{"compound": "amorphous Zr32Ge5Te63 oxide", "method": "r²SCAN+rVV10", "remark": "a learned potential made the glass", "density d [g/cm3]": 5.22}
{"compound": "non-crystalline Zr0.73Hf0.27O0.82N0.79", "method": "r²SCAN+rVV10", "remark": "a learned potential made the glass", "density d [g/cm3]": 6.73}
{"compound": "non-crystalline Al0.86La0.08Y0.06O0.91N0.39", "method": "r²SCAN+rVV10", "remark": "a learned potential made the glass", "volumetric mass density [g/cm3]": 3.589, "Young's modulus [GPa]": 153.393, "mean cation coordination number": 4.553, "mean bond length ⟨d⟩ [angstrom]": 1.960, "per-atom formation energy [eV atom⁻¹]": -2.669}
{"compound": "non-crystalline Sb55Te30Se8In7", "method": "r²SCAN+rVV10", "remark": "a learned potential made the glass", "volumetric mass density [g/cm3]": 5.983, "Young's modulus [GPa]": 27.0, "average CN": 2.95, "mean bond length ⟨d⟩ [angstrom]": 2.884, "per-atom formation energy [eV atom⁻¹]": -0.0169}
{"compound": "Ni2GeO4", "space_group": "Fd-3m", "method": "r²SCAN+U", "ρ_calc [g/cm3]": 6.03, "decomposition energy (negative if stable) [meV atom⁻¹]": -49}
{"compound": "TiPtAl2", "space_group": "P21/m", "method": "r²SCAN", "ρ_calc [g/cm3]": 8.120, "nearest-neighbor distance averaged over all atoms [angstrom]": 2.687, "lattice parameter a [angstrom]": 5.011, "unit-cell parameter b [angstrom]": 4.461, "c [angstrom]": 5.433, "conventional unit cell angle β [degrees]": 90.56}
{"compound": "Nb4Ru4Si7", "space_group": "I4/mmm", "method": "r²SCAN", "ρ_calc [g/cm3]": 7.47, "decomposition energy (negative if stable) [meV atom⁻¹]": 61, "cohesion energy [eV atom⁻¹]": 6.20, "density of states at the Fermi level [per eV per atom]": 0.61}
{"compound": "CoWBO6", "space_group": "P321", "method": "r²SCAN+U", "ρ_calc [g/cm3]": 6.33, "decomposition energy (negative if stable) [meV atom⁻¹]": 101}
{"compound": "TiGe", "space_group": "Pnma", "method": "r²SCAN", "ρ_calc [g/cm3]": 6.27, "decomposition energy (negative if stable) [meV atom⁻¹]": 36, "cohesion energy [eV atom⁻¹]": 4.90, "density of states at the Fermi level [per eV per atom]": 0.22, "experiment": "TiGe (orthorhombic, Pmm2): density = 5.86 g/cm³"}
{"compound": "Sc4Ag2MgAl", "space_group": "R-3m", "method": "r²SCAN", "ρ_calc [g/cm3]": 4.481, "nearest-neighbor distance averaged over all atoms [angstrom]": 2.937, "lattice parameter a [angstrom]": 4.886, "c [angstrom]": 24.04, "⟨dNN⟩ (Mg site, 8-fold coordination) [angstrom]": 3.048}
{"compound": "In2PSb", "space_group": "Cm", "method": "r²SCAN", "ρ_calc [g/cm3]": 5.268, "nearest-neighbor distance averaged over all atoms [angstrom]": 2.630, "lattice parameter a [angstrom]": 14.57, "unit-cell parameter b [angstrom]": 4.402, "c [angstrom]": 7.637, "conventional unit cell angle β [degrees]": 100.1}
{"compound": "non-crystalline Si0.6Y0.23Zr0.17O1.17N0.48", "method": "r²SCAN+rVV10", "remark": "a learned potential made the glass", "volumetric mass density [g/cm3]": 3.829, "Young's modulus [GPa]": 115.655, "mean cation coordination number": 4.898, "mean bond length ⟨d⟩ [angstrom]": 1.977, "per-atom formation energy [eV atom⁻¹]": -2.688}
{"compound": "rock-salt BaTe", "space_group": "Fm-3m", "method": "r²SCAN", "ρ_calc [g/cm3]": 4.99, "decomposition energy (negative if stable) [meV atom⁻¹]": -312, "cohesion energy [eV atom⁻¹]": 4.27, "experiment": "density = 5.13 g/cm³ (298 K), cohesive energy = 707 kJ/mol, or 3.66 eV per atom (heats of formation)"}
{"compound": "V4PbSiN2", "space_group": "P2/m", "method": "GGA-PBEsol", "ρ_calc [g/cm3]": 7.836, "nearest-neighbor distance averaged over all atoms [angstrom]": 2.170, "lattice parameter a [angstrom]": 5.222, "unit-cell parameter b [angstrom]": 2.976, "c [angstrom]": 6.693, "conventional unit cell angle β [degrees]": 107.9}
{"compound": "o'-P2O5", "space_group": "Pnma", "method": "r²SCAN", "ρ_calc [g/cm3]": 2.87, "decomposition energy (negative if stable) [meV atom⁻¹]": -250, "cohesion energy [eV atom⁻¹]": 5.11, "experiment": "density = 2.93 g/cm³ (orthorhombic); P2O5 (phase not stated): cohesive energy = 4.9855 eV per atom (enthalpy of atomisation at 298 K)"}
{"compound": "Mg2ScSbO6", "space_group": "R3", "method": "r²SCAN", "ρ_calc [g/cm3]": 4.68, "decomposition energy (negative if stable) [meV atom⁻¹]": 16, "cohesion energy [eV atom⁻¹]": 5.44}
{"compound": "Ba2LaTi3H3O6", "space_group": "P63/mmc", "system": "non-spin-polarized", "method": "r²SCAN", "ρ_calc [g/cm3]": 5.63, "cohesion energy [eV atom⁻¹]": 5.53, "density of states at the Fermi level [per eV per atom]": 0.505}
{"compound": "Nb3Cu2Ag2", "space_group": "Fmmm", "method": "r²SCAN", "ρ_calc [g/cm3]": 9.16, "decomposition energy (negative if stable) [meV atom⁻¹]": 74, "cohesion energy [eV atom⁻¹]": 4.61, "density of states at the Fermi level [per eV per atom]": 0.53}
{"compound": "TiSBr", "space_group": "Pmmn", "method": "rev-vdW-DF2", "ρ_calc [g/cm3]": 4.15, "decomposition energy (negative if stable) [meV atom⁻¹]": 6, "density of states at the Fermi level [per eV per atom]": 0.51}
{"compound": "CoB", "space_group": "Cmcm", "method": "r²SCAN", "ρ_calc [g/cm3]": 7.58, "decomposition energy (negative if stable) [meV atom⁻¹]": 20, "cohesion energy [eV atom⁻¹]": 5.73, "density of states at the Fermi level [per eV per atom]": 0.30, "experiment": "CoB (orthorhombic, Pnma): density = 7.25 g/cm³"}
{"compound": "BaZrV2O8", "space_group": "P-3m1", "method": "r²SCAN", "ρ_calc [g/cm3]": 3.791, "nearest-neighbor distance averaged over all atoms [angstrom]": 1.826, "lattice parameter a [angstrom]": 5.632, "c [angstrom]": 7.312, "⟨dNN⟩ (Zr site, 6-fold coordination) [angstrom]": 2.078}
{"compound": "amorphous Si40Se52Te8", "method": "r²SCAN+rVV10", "remark": "a learned potential made the glass", "density d [g/cm3]": 3.33}
{"compound": "non-crystalline Se61Te28As11", "method": "r²SCAN+rVV10", "remark": "a learned potential made the glass", "density d [g/cm3]": 4.86}
{"compound": "BaTaO3", "space_group": "Pm-3m", "method": "r²SCAN", "ρ_calc [g/cm3]": 8.88, "decomposition energy (negative if stable) [meV atom⁻¹]": 40, "cohesion energy [eV atom⁻¹]": 6.85, "density of states at the Fermi level [per eV per atom]": 0.23}
{"compound": "non-crystalline Si0.58Y0.37Al0.05O0.82N0.65", "method": "r²SCAN+rVV10", "remark": "a learned potential made the glass", "density d [g/cm3]": 3.90}
{"compound": "PtGe6S2Se5", "space_group": "C2/m", "method": "GGA-PBEsol", "ρ_calc [g/cm3]": 6.253, "nearest-neighbor distance averaged over all atoms [angstrom]": 2.558, "lattice parameter a [angstrom]": 12.96, "unit-cell parameter b [angstrom]": 3.816, "c [angstrom]": 11.87, "conventional unit cell angle β [degrees]": 99.63}
{"compound": "Cs3Al3OSe5", "space_group": "P-1", "method": "r²SCAN", "ρ_calc [g/cm3]": 3.71, "decomposition energy (negative if stable) [meV atom⁻¹]": 72, "cohesion energy [eV atom⁻¹]": 3.95}
{"compound": "BaCaZnSe3", "space_group": "Cmcm", "method": "r²SCAN+rVV10", "ρ_calc [g/cm3]": 4.92}
{"compound": "SiTeSe", "space_group": "C2/c", "method": "r²SCAN+rVV10", "ρ_calc [g/cm3]": 4.35, "decomposition energy (negative if stable) [meV atom⁻¹]": 4, "cohesion energy [eV atom⁻¹]": 3.63}
{"compound": "NiCo3Sn6Te6", "space_group": "R-3", "method": "r²SCAN", "ρ_calc [g/cm3]": 7.30, "decomposition energy (negative if stable) [meV atom⁻¹]": 39, "cohesion energy [eV atom⁻¹]": 3.44, "density of states at the Fermi level [per eV per atom]": 0.29}
{"compound": "DyHS", "space_group": "P4/nmm", "method": "r²SCAN+rVV10", "ρ_calc [g/cm3]": 7.17, "decomposition energy (negative if stable) [meV atom⁻¹]": 82}
{"compound": "HgBe3O4", "space_group": "Pmn21", "method": "r²SCAN+rVV10", "ρ_calc [g/cm3]": 6.32, "decomposition energy (negative if stable) [meV atom⁻¹]": 157, "cohesion energy [eV atom⁻¹]": 5.20}